DFT results

DFT-r2SCAN gives monoclinic NbAlO4 [C2/m, #12] an elastic shear modulus of 66.6 GPa, an elastic modulus (E) of 178 GPa, a Poisson ratio (ν) of 0.33, a volumetric mass density of 4.31 g/cm^3, a modulus of hydrostatic compression of 179 GPa and an A^U of 0.22.
r2SCAN+rVV10 gives ZnSiBi2 [P-4m2, #115] an elastic shear modulus of 22 GPa and an elastic modulus (E) of 58 GPa.
DFT-r2SCAN predicts that Ti2ScC3 [I4/mmm, #139] has an elastic shear modulus of 145 GPa and an elastic modulus (E) of 356 GPa.
DFT-r2SCAN predicts that CrHfSb4 [Cm, #8] has an elastic shear modulus of 32.4 GPa, an elastic modulus (E) of 82.7 GPa, a Poisson ratio (ν) of 0.28, a volumetric mass density of 8.25 g/cm^3, a modulus of hydrostatic compression of 59.3 GPa and an A^U of 1.2.